ZnAt$_2$ (P4$_2$/nmc)
functional: r2SCAN+rVV10 shifted to the HSE06 gap
calculated onset above band gap: 0.07 eV
onset of direct absorption at 10 per μm: 3.34 eV
direct absorption at 589 nm: 0.00 per μm
efficiency of an ideal solar cell 0.5 μm thick by direct absorption: 16.2 %